| crystal | method | remark | work function Φ of the detached electrode [eV] | unrelaxed interfacial separation energy per unit area [J/m^2] |
|---|---|---|---|---|
| crystalline Mo on ZrO2, interfacial oxygen 7 nm⁻² | r²SCAN | a learned potential made the glass | 5.488 | 2.146 |
| largely disordered AlIr on amorphous Al2O3 with 2 O/nm² between them | r²SCAN | a learned potential made the glass | 4.880 | 3.401 |
| crystalline Hf on HfSiO4, interfacial oxygen 4.5 nm⁻² | r²SCAN | a learned potential made the glass | 4.040 | 2.454 |
| crystalline Ir3Hf on ZrO2, interfacial oxygen 2 nm⁻² | r²SCAN | a learned potential made the glass | 4.786 | 3.839 |
| TlZr on HfO2 | r²SCAN | a learned potential made the glass | 3.537 | 1.548 |